Formula, Space group, Method, Result
ScZnSn2, P4/mmm, DFT-r2SCAN, mean net atomic charge of Sc from Bader analysis 1.42 e; mean net atomic charge of Zn from Bader analysis -0.20 e; mean net atomic charge of Sn from Bader analysis -0.61 e
AlGa3P3As, Pm, DFT-r2SCAN, ΔHf -0.54 eV per atom